Computed values

Crystal  Space group  Method  Result
orthorhombic Mn4 Sm3 Sn4  Immm  DFT-r2SCAN  Mn spin moment magnitude (with SOC, without 4f moments) 3.95 μ_B
monoclinic Ba2 Er1 O6 Pu1  C2/m  DFT-r2SCAN  Pu spin moment magnitude (with SOC, without 4f moments) 2.65 μ_B